zinc-blende GaAs (F-43m), Mg on Ga's site next to a vacancy of Ga / DFT-HSE06 (remark: Mg_Ga–v_Ga(0) can rearrange into a lower defect; the host may rearrange around Mg_Ga–v_Ga(0); Mg_Ga–v_Ga can rearrange into a lower defect) / (0/2-) thermodynamic transition level above the valence band edge: 0.53 eV / (0/2-) thermodynamic transition level below the conduction band edge: 0.82 eV
AgCuInGaTe4 (I-4), Te vacancy / DFT-HSE06 / (2+/0) thermodynamic transition level above the valence band edge: 0.11 eV / (2+/0) thermodynamic transition level below the conduction band edge: 1.00 eV / (0/-) thermodynamic transition level above the valence band edge: 0.80 eV / (0/-) thermodynamic transition level below the conduction band edge: 0.31 eV / (-/2-) thermodynamic transition level above the valence band edge: 0.94 eV / (-/2-) thermodynamic transition level below the conduction band edge: 0.16 eV